Simulation summary

Bi₂La₆ON [Fm3̄m, #225]; r2SCAN+rVV10; bare plasma frequency ω_pl: 4.82 eV; RMS Fermi velocity: 5.26 ×10⁵ m/s; bulk resistivity × electron mean free path: 11.8 ×10⁻¹⁶ Ω m²
Al₅Mn₃ [I4/mmm, #139]; r2SCAN meta-GGA; bare plasma frequency ω_pl: 3.49 eV; RMS Fermi velocity: 4.74 ×10⁵ m/s; bulk resistivity × electron mean free path: 20.4 ×10⁻¹⁶ Ω m²; min. plasma freq.: 3.42 eV; maximum plasma frequency: 3.52 eV; product of resistivity and electron mean free path along the most favourable axis: 20.1 ×10⁻¹⁶ Ω m²
InIrCoZr [F4̄3m, #216]; r2SCAN meta-GGA; bare plasma frequency ω_pl: 3.40 eV; RMS Fermi velocity: 4.91 ×10⁵ m/s; bulk resistivity × electron mean free path: 21.5 ×10⁻¹⁶ Ω m²
Au7Ge [Fm-3m]; r2SCAN meta-GGA; bare plasma frequency ω_pl: 5.54 eV; RMS Fermi velocity: 8.24 ×10⁵ m/s; bulk resistivity × electron mean free path: 14.2 ×10⁻¹⁶ Ω m²
Ta₂Te₂Se [C2/m, #12]; r2SCAN+rVV10; bare plasma frequency ω_pl: 2.38 eV; RMS Fermi velocity: 3.65 ×10⁵ m/s; bulk resistivity × electron mean free path: 34.4 ×10⁻¹⁶ Ω m²; min. plasma freq.: 0.75 eV; maximum plasma frequency: 3.69 eV; product of resistivity and electron mean free path along the most favourable axis: 15.3 ×10⁻¹⁶ Ω m²
InAu₅ [R32, #155]; r2SCAN meta-GGA; bare plasma frequency ω_pl: 7.70 eV; RMS Fermi velocity: 12.0 ×10⁵ m/s; bulk resistivity × electron mean free path: 10.5 ×10⁻¹⁶ Ω m²; min. plasma freq.: 7.55 eV; maximum plasma frequency: 8.00 eV; product of resistivity and electron mean free path along the most favourable axis: 10.1 ×10⁻¹⁶ Ω m²
K3BaCe2O6 [C2/m]; r2SCAN+U; bare plasma frequency ω_pl: 0.22 eV; RMS Fermi velocity: 0.20 ×10⁵ m/s; bulk resistivity × electron mean free path: 222 ×10⁻¹⁶ Ω m²; min. plasma freq.: 0.06 eV; maximum plasma frequency: 0.26 eV; product of resistivity and electron mean free path along the most favourable axis: 153 ×10⁻¹⁶ Ω m²
Co₂N [Pnnm, #58]; r2SCAN meta-GGA; bare plasma frequency ω_pl: 0.72 eV; RMS Fermi velocity: 0.95 ×10⁵ m/s; bulk resistivity × electron mean free path: 97.3 ×10⁻¹⁶ Ω m²; min. plasma freq.: 0.66 eV; maximum plasma frequency: 0.82 eV; product of resistivity and electron mean free path along the most favourable axis: 77.8 ×10⁻¹⁶ Ω m²
GaSr₂TeSe₅ [Cmc2₁, #36]; r2SCAN+rVV10; bare plasma frequency ω_pl: 2.03 eV; RMS Fermi velocity: 7.59 ×10⁵ m/s; bulk resistivity × electron mean free path: 97.1 ×10⁻¹⁶ Ω m²; min. plasma freq.: 0.23 eV; maximum plasma frequency: 3.48 eV; product of resistivity and electron mean free path along the most favourable axis: 34.2 ×10⁻¹⁶ Ω m²
Sn₆Ru₄Sm [I4̄2m, #121]; r2SCAN meta-GGA; bare plasma frequency ω_pl: 1.51 eV; RMS Fermi velocity: 1.77 ×10⁵ m/s; bulk resistivity × electron mean free path: 39.6 ×10⁻¹⁶ Ω m²; min. plasma freq.: 1.40 eV; maximum plasma frequency: 1.72 eV; product of resistivity and electron mean free path along the most favourable axis: 30.6 ×10⁻¹⁶ Ω m²
YAu5Al2 [Immm]; r2SCAN meta-GGA; bare plasma frequency ω_pl: 5.13 eV; RMS Fermi velocity: 7.58 ×10⁵ m/s; bulk resistivity × electron mean free path: 14.9 ×10⁻¹⁶ Ω m²; min. plasma freq.: 4.24 eV; maximum plasma frequency: 5.54 eV; product of resistivity and electron mean free path along the most favourable axis: 13.1 ×10⁻¹⁶ Ω m²
Al₇Mn₅Y [Cm, #8]; r2SCAN meta-GGA; bare plasma frequency ω_pl: 1.50 eV; RMS Fermi velocity: 1.57 ×10⁵ m/s; bulk resistivity × electron mean free path: 37.3 ×10⁻¹⁶ Ω m²; min. plasma freq.: 1.32 eV; maximum plasma frequency: 1.60 eV; product of resistivity and electron mean free path along the most favourable axis: 32.0 ×10⁻¹⁶ Ω m²
Ga₆NbHf [P4/mmm, #123]; r2SCAN meta-GGA; bare plasma frequency ω_pl: 3.48 eV; RMS Fermi velocity: 6.78 ×10⁵ m/s; bulk resistivity × electron mean free path: 28.5 ×10⁻¹⁶ Ω m²; min. plasma freq.: 3.14 eV; maximum plasma frequency: 3.63 eV; product of resistivity and electron mean free path along the most favourable axis: 26.0 ×10⁻¹⁶ Ω m²
In₆Ni₅La₇Ge₃ [P6̄, #174]; r2SCAN meta-GGA; bare plasma frequency ω_pl: 1.44 eV; RMS Fermi velocity: 1.76 ×10⁵ m/s; bulk resistivity × electron mean free path: 48.7 ×10⁻¹⁶ Ω m²; min. plasma freq.: 1.02 eV; maximum plasma frequency: 2.04 eV; product of resistivity and electron mean free path along the most favourable axis: 26.7 ×10⁻¹⁶ Ω m²
BiBa₂Sb₂ [P4/mbm, #127]; r2SCAN+rVV10; bare plasma frequency ω_pl: 2.99 eV; RMS Fermi velocity: 4.64 ×10⁵ m/s; bulk resistivity × electron mean free path: 27.9 ×10⁻¹⁶ Ω m²; min. plasma freq.: 2.36 eV; maximum plasma frequency: 3.25 eV; product of resistivity and electron mean free path along the most favourable axis: 25.2 ×10⁻¹⁶ Ω m²
Ti2TaNb [P4/mmm]; r2SCAN meta-GGA; bare plasma frequency ω_pl: 5.28 eV; RMS Fermi velocity: 4.07 ×10⁵ m/s; bulk resistivity × electron mean free path: 7.42 ×10⁻¹⁶ Ω m²; min. plasma freq.: 5.26 eV; maximum plasma frequency: 5.29 eV; product of resistivity and electron mean free path along the most favourable axis: 7.39 ×10⁻¹⁶ Ω m²
AuAg₂Cu [I4/mmm, #139]; r2SCAN meta-GGA; bare plasma frequency ω_pl: 7.70 eV; RMS Fermi velocity: 11.7 ×10⁵ m/s; bulk resistivity × electron mean free path: 10.0 ×10⁻¹⁶ Ω m²; min. plasma freq.: 7.69 eV; maximum plasma frequency: 7.71 eV; product of resistivity and electron mean free path along the most favourable axis: 10.0 ×10⁻¹⁶ Ω m²
In₃Au₂PtSc₂Y [Amm2, #38]; r2SCAN meta-GGA; bare plasma frequency ω_pl: 3.46 eV; RMS Fermi velocity: 4.73 ×10⁵ m/s; bulk resistivity × electron mean free path: 20.0 ×10⁻¹⁶ Ω m²; min. plasma freq.: 2.19 eV; maximum plasma frequency: 5.13 eV; product of resistivity and electron mean free path along the most favourable axis: 9.67 ×10⁻¹⁶ Ω m²
AuCuCoLa₂ [Cmcm, #63]; r2SCAN meta-GGA; bare plasma frequency ω_pl: 2.68 eV; RMS Fermi velocity: 2.83 ×10⁵ m/s; bulk resistivity × electron mean free path: 21.9 ×10⁻¹⁶ Ω m²; min. plasma freq.: 2.40 eV; maximum plasma frequency: 3.07 eV; product of resistivity and electron mean free path along the most favourable axis: 17.4 ×10⁻¹⁶ Ω m²
ordered Mg₀.₈Zn₀.₂ [I4/m, #87]; r2SCAN meta-GGA; bare plasma frequency ω_pl: 7.32 eV; RMS Fermi velocity: 10.8 ×10⁵ m/s; bulk resistivity × electron mean free path: 10.6 ×10⁻¹⁶ Ω m²; min. plasma freq.: 6.95 eV; maximum plasma frequency: 7.50 eV; product of resistivity and electron mean free path along the most favourable axis: 10.2 ×10⁻¹⁶ Ω m²
ZnPdNbTi [P4mm, #99]; r2SCAN meta-GGA; bare plasma frequency ω_pl: 3.95 eV; RMS Fermi velocity: 3.44 ×10⁵ m/s; bulk resistivity × electron mean free path: 12.7 ×10⁻¹⁶ Ω m²; min. plasma freq.: 3.65 eV; maximum plasma frequency: 4.09 eV; product of resistivity and electron mean free path along the most favourable axis: 10.9 ×10⁻¹⁶ Ω m²
Al₃Ag₃Mg [R3̄, #148]; r2SCAN meta-GGA; bare plasma frequency ω_pl: 5.44 eV; RMS Fermi velocity: 9.31 ×10⁵ m/s; bulk resistivity × electron mean free path: 16.4 ×10⁻¹⁶ Ω m²; min. plasma freq.: 5.25 eV; maximum plasma frequency: 5.81 eV; product of resistivity and electron mean free path along the most favourable axis: 14.3 ×10⁻¹⁶ Ω m²
AuCu₄Pd [P2₁/m, #11]; r2SCAN meta-GGA; bare plasma frequency ω_pl: 6.50 eV; RMS Fermi velocity: 8.82 ×10⁵ m/s; bulk resistivity × electron mean free path: 10.6 ×10⁻¹⁶ Ω m²; min. plasma freq.: 6.22 eV; maximum plasma frequency: 6.85 eV; product of resistivity and electron mean free path along the most favourable axis: 9.83 ×10⁻¹⁶ Ω m²
Rh2SnBi [P21/c]; r2SCAN meta-GGA; bare plasma frequency ω_pl: 2.97 eV; RMS Fermi velocity: 5.44 ×10⁵ m/s; bulk resistivity × electron mean free path: 32.9 ×10⁻¹⁶ Ω m²; min. plasma freq.: 2.15 eV; maximum plasma frequency: 3.91 eV; product of resistivity and electron mean free path along the most favourable axis: 19.7 ×10⁻¹⁶ Ω m²